Simulation summary

Within r2SCAN+SOC, n-type carriers in trigonal GaInMgF6 (space group P312, trigonal) is found to have a Seebeck coefficient at 900 K and a carrier concentration of 1e+18 cm⁻³ of -728 μV K⁻¹, a Seebeck coefficient at 900 K and a carrier concentration of 1e+19 cm⁻³ of -529 μV K⁻¹, a Seebeck coefficient at 900 K and a carrier concentration of 1e+20 cm⁻³ of -332 μV K⁻¹ and a Seebeck coefficient at 900 K and a carrier concentration of 1e+21 cm⁻³ of -147 μV K⁻¹.
N-type carriers in orthorhombic Zn2MgO3 (space group Immm, orthorhombic) was studied in r2SCAN+SOC, where its Seebeck coefficient at 900 K and a carrier concentration of 1e+18 cm⁻³ equals -468 μV K⁻¹, its Seebeck coefficient at 900 K and a carrier concentration of 1e+19 cm⁻³ equals -273 μV K⁻¹ and its Seebeck coefficient at 900 K and a carrier concentration of 1e+20 cm⁻³ equals -108 μV K⁻¹.
N-type carriers in tetragonal Al14Ca12O33 (space group I-4, tetragonal) was studied in HSE06+SOC, where its Seebeck coefficient at 900 K and a carrier concentration of 1e+18 cm⁻³ equals -554 μV K⁻¹, its Seebeck coefficient at 900 K and a carrier concentration of 1e+19 cm⁻³ equals -357 μV K⁻¹ and its Seebeck coefficient at 900 K and a carrier concentration of 1e+20 cm⁻³ equals -172 μV K⁻¹.
N-type carriers in rhombohedral InS (space group R3m, rhombohedral) was studied in r2SCAN+SOC, where its Seebeck coefficient at 900 K and a carrier concentration of 1e+18 cm⁻³ equals -431 μV K⁻¹, its Seebeck coefficient at 900 K and a carrier concentration of 1e+19 cm⁻³ equals -241 μV K⁻¹ and its Seebeck coefficient at 900 K and a carrier concentration of 1e+20 cm⁻³ equals -113 μV K⁻¹.
P-type transport in cubic PrBa2SbO6 (space group Fm-3m, cubic) was studied in r2SCAN+SOC, where its Seebeck coefficient at 900 K and a carrier concentration of 1e+18 cm⁻³ equals 863 μV K⁻¹, its Seebeck coefficient at 900 K and a carrier concentration of 1e+19 cm⁻³ equals 665 μV K⁻¹, its Seebeck coefficient at 900 K and a carrier concentration of 1e+20 cm⁻³ equals 467 μV K⁻¹ and its Seebeck coefficient at 900 K and a carrier concentration of 1e+21 cm⁻³ equals 268 μV K⁻¹.
Within HSE06+SOC, p-type transport in tetragonal SnAg2F6 (space group P42/mnm, tetragonal) (remark: The holes are so heavy that they may hop rather than move in bands, which the calculation assumes) is found to have a Seebeck coefficient at 900 K and a carrier concentration of 1e+18 cm⁻³ of 862 μV K⁻¹, a Seebeck coefficient at 900 K and a carrier concentration of 1e+19 cm⁻³ of 663 μV K⁻¹, a Seebeck coefficient at 900 K and a carrier concentration of 1e+20 cm⁻³ of 464 μV K⁻¹ and a Seebeck coefficient at 900 K and a carrier concentration of 1e+21 cm⁻³ of 265 μV K⁻¹.
Within r2SCAN+SOC, p-type transport in monoclinic WCaBa2O6 (space group C2/m, monoclinic) is found to have a Seebeck coefficient at 900 K and a carrier concentration of 1e+18 cm⁻³ of 876 μV K⁻¹, a Seebeck coefficient at 900 K and a carrier concentration of 1e+19 cm⁻³ of 678 μV K⁻¹, a Seebeck coefficient at 900 K and a carrier concentration of 1e+20 cm⁻³ of 480 μV K⁻¹ and a Seebeck coefficient at 900 K and a carrier concentration of 1e+21 cm⁻³ of 281 μV K⁻¹.
Within HSE06+SOC, p-type transport in cubic TiPbO3 is found to have a Seebeck coefficient at 900 K and a carrier concentration of 1e+18 cm⁻³ of 644 μV K⁻¹, a Seebeck coefficient at 900 K and a carrier concentration of 1e+19 cm⁻³ of 447 μV K⁻¹, a Seebeck coefficient at 900 K and a carrier concentration of 1e+20 cm⁻³ of 254 μV K⁻¹ and a Seebeck coefficient at 900 K and a carrier concentration of 1e+21 cm⁻³ of 99 μV K⁻¹.
Within HSE06+SOC, p-type transport in orthorhombic Y2BaO4 (space group Pnma, orthorhombic) is found to have a Seebeck coefficient at 900 K and a carrier concentration of 1e+18 cm⁻³ of 814 μV K⁻¹, a Seebeck coefficient at 900 K and a carrier concentration of 1e+19 cm⁻³ of 616 μV K⁻¹, a Seebeck coefficient at 900 K and a carrier concentration of 1e+20 cm⁻³ of 418 μV K⁻¹ and a Seebeck coefficient at 900 K and a carrier concentration of 1e+21 cm⁻³ of 224 μV K⁻¹.
Electrons in MgSnTe2 (space group R-3m) was studied in HSE06+SOC, where its Seebeck coefficient at 900 K and a carrier concentration of 1e+18 cm⁻³ equals -113 μV K⁻¹, its Seebeck coefficient at 900 K and a carrier concentration of 1e+19 cm⁻³ equals -131 μV K⁻¹, its Seebeck coefficient at 900 K and a carrier concentration of 1e+20 cm⁻³ equals -189 μV K⁻¹ and its Seebeck coefficient at 900 K and a carrier concentration of 1e+21 cm⁻³ equals -88 μV K⁻¹.
Within r2SCAN+SOC, p-type transport in tetragonal Sn3O4 (space group P42/mbc, tetragonal) is found to have a Seebeck coefficient at 900 K and a carrier concentration of 1e+18 cm⁻³ of 758 μV K⁻¹, a Seebeck coefficient at 900 K and a carrier concentration of 1e+19 cm⁻³ of 559 μV K⁻¹, a Seebeck coefficient at 900 K and a carrier concentration of 1e+20 cm⁻³ of 361 μV K⁻¹ and a Seebeck coefficient at 900 K and a carrier concentration of 1e+21 cm⁻³ of 165 μV K⁻¹.
Within r2SCAN+SOC, n-type carriers in rhombohedral Pt2RbS3 (space group R-3m, rhombohedral) is found to have a Seebeck coefficient at 900 K and a carrier concentration of 1e+18 cm⁻³ of -676 μV K⁻¹, a Seebeck coefficient at 900 K and a carrier concentration of 1e+19 cm⁻³ of -483 μV K⁻¹, a Seebeck coefficient at 900 K and a carrier concentration of 1e+20 cm⁻³ of -287 μV K⁻¹ and a Seebeck coefficient at 900 K and a carrier concentration of 1e+21 cm⁻³ of -108 μV K⁻¹.